DFT results

When tetragonal In4Ag3MgBa2 (P-4m2) is calculated with DFT-r2SCAN, the mean atomic volume is 28 Å3/atom. When a S–vacancy defect pair (S_O–V_Ga) in monoclinic Ga2O3 is calculated with DFT-HSE06 (remark: S_O–v_Ga(+3) can rearrange into a lower defect; S_O–v_Ga can rearrange into a lower defect), the metastable transition level (4+/3+) above E_v is 0.79 eV, the metastable transition level (4+/3+) below E_c is 3.39 eV, the metastable triple donor level (3+/2+) above E_v is 3.36 eV and the metastable triple donor level (3+/2+) below E_c is 0.83 eV. When rhombohedral Cr2CdGeO6 (R3) is calculated with DFT-r2SCAN, the bulk modulus B_0 is 210 GPa. We ran DFT-r2SCAN on hexagonal La2O3 (P-3m1) (shear strain of +2.4% between the [0001] and [1-100] directions) and found that its strain energy E_s is 1.920 meV/atom and its τ is 1.561 GPa. When orthorhombic TlCs2P (Imm2) is calculated with r²SCAN+rVV10, the band center ε_3p − E_VBM of occupied P states is -1.12 eV. We ran DFT-r2SCAN on SrAlO(BO3) (Pccn) (at 600 K) and found that its lattice heat conductivity is 1.3 W/(m K), its monoisotopic lattice thermal conductivity is 1.3 W/(m K), its lattice thermal conductivity including grain-boundary scattering (100 nm grains) is 1.3 W/(m K), its phonon thermal diffusivity D_ph is 0.48 mm²/s, its C_V/V is 2.70 MJ/(m³ K) and its heat-capacity-weighted mean anharmonic linewidth relative to frequency (%) is 6.2. When C5H8BrIN2OTe (P-1) is calculated with r²SCAN+D3(BJ), the crystal density is 2.824 g/cm³, the mean NN distance is 1.341 Å, the length of lattice vector a is 8.036 Å, the cell length b is 8.715 Å, the lattice parameter c is 9.343 Å and the average distance from the Te site to its first coordination shell is 2.100 Å. We ran mBJ on monoclinic BiLi5O5 (C2/m) and found that its calculated direct gap E_g,dir is 3.300 eV. When FePdNi (I4mm) is calculated with HISS (remark: doubtful: it relaxed to a cell whose proportions differ from the given one's by over 8%), the magnetic moment per atom is 1.6 μ_B/atom. We ran r²SCAN+rVV10 on rhombohedral GaRhBa2 (R3m) and found that its Ba 5d contribution to N(E_F) in states per eV per Ba atom is 0.98, its Rh 4d contribution to N(E_F) in states per eV per Rh atom is 0.57, its Ga 4s contribution to N(E_F) in states per eV per Ga atom is 0.069 and its Ga 4p contribution to N(E_F) in states per eV per Ga atom is 0.62. When triclinic PbV2P4O14 (P-1) is calculated with r²SCAN+U, the valence band edge splitting ΔE_v between spin channels is 1.87 eV and the E_CBM(opposite spin) − E_CBM is 0.99 eV. When tetragonal Zn2AuPtBa (I4mm) is calculated with DFT-r2SCAN, the shortest Pt–Zn bond length is 2.55 Å, the shortest Au–Zn bond length is 2.67 Å and the shortest Ba–Au bond length is 3.43 Å. We ran r²SCAN+U on spinel Ga2MnO4 and found that its electron DOS effective mass is 0.29 m_e, its electron effective density of states (Nc) at 300 K is 4e+18 cm⁻³, its energy separation to the next conduction band of the same spin is 2.70 eV, its effective mass of holes is 4.7 m_e, its valence-band density-of-states effective mass is 21 m_e and its effective density of states at the valence band edge at 300 K is 2.5e+21 cm⁻³. We ran DFT-r2SCAN on Ba2CaSeO6 (Fm-3m) and found that its bulk modulus B_0 is 123 GPa. We ran r²SCAN with HSE06 band edges on Al on Ge's site in BaGe2O5 (Cmce) (site 8f at 0 0.17 0.82) (remark: further charges may be stable) and found that its unpaired-electron count n_unp at a net charge of 0 is 1 and its unpaired-electron count n_unp at a net charge of -1 is 0.00. When a Cl substitutional on O in delta-SrSiO3 (2i Wyckoff site with reduced coordinates (0.13, 0.6, 0.06)) is calculated with DFT-HSE06, the transition level (1+/1-) above E_v is 4.96 eV and the transition level (1+/1-) below E_c is 1.23 eV.